## francium mercury oxide (Fr2HgO2) (R-3m, no. 166)
DFT (r2SCAN) results
unit cell volume (hexagonal axes): 550.3 Å³
number of formula units Z: 3
volume per atom: 36.69 Å³

## Ta3Ru2 intermetallic (Cmmm, no. 65)
DFT (r2SCAN) results
unit cell volume (20 atoms): 322.0 Å³
volume per atom: 16.10 Å³

## Hg2Mg3ZnSSe5 (Cm)
hybrid DFT (HSE06) results
unit cell volume (24 atoms): 628.0 Å³

## CrCuAl intermetallic (P4/nmm, no. 129)
MACE-MPA-0 (machine-learned potential) results
unit cell volume (6 atoms): 75.54 Å³

## La5Cu6 (Cmmm)
DFT (r2SCAN) results
unit cell volume (22 atoms): 526.0 Å³
volume per atom: 23.91 Å³

## sodium rhodium cadmium boride (Na2Rh2Cd2B) (I4/mmm, no. 139)
DFT (r2SCAN) results
unit cell volume: 274.4 Å³
number of formula units Z: 2
volume per atom: 19.60 Å³

## BiSe2S3F (P1, no. 1)
HSE06+D3(BJ) results
unit cell volume (7 atoms): 164.1 Å³

## Sc2CoPt3Si4 (P-4m2)
DFT (r2SCAN) results
unit cell volume: 155.6 Å³
number of formula units Z: 1
volume per atom: 15.56 Å³

## CdSn5O6 (Cm)
r2SCAN+rVV10 results
unit cell volume: 405.0 Å³
number of atoms in the cell: 24

## La2YbRh2 intermetallic (Cmmm, no. 65)
DFT (r2SCAN) results
unit cell volume (Z = 2): 266.3 Å³
volume per atom: 26.63 Å³

## GeSi7C8 (Cm, no. 8)
DFT (PBEsol) results
unit cell volume: 337.1 Å³
number of atoms in the cell: 32

## ZrIrCo4 (F-43m)
PET-OMat-S (machine-learned potential) results
unit cell volume (Z = 4): 311.9 Å³

## strontium tin chloride (Sr2SnCl8) (C2/m, no. 12)
PET-MAD-S 1.6+D3(BJ) (machine-learned potential) results
unit cell volume: 611.3 Å³
number of formula units Z: 2
volume per atom: 27.78 Å³

## cesium silver chloride (Cs2AgCl) (R3m, no. 160)
hybrid DFT (HSE06) results
unit cell volume (hexagonal axes, 12 atoms): 601.9 Å³

## wurtzite GaN
GFN1-xTB (tight binding) results
unit cell volume (Z = 2): 51.83 Å³

## indium gallium sulfide (InGaS2) (P-6m2, no. 187)
r2SCAN+D3(BJ)-ATM results
unit cell volume: 192.8 Å³
number of formula units Z: 2
volume per atom: 24.10 Å³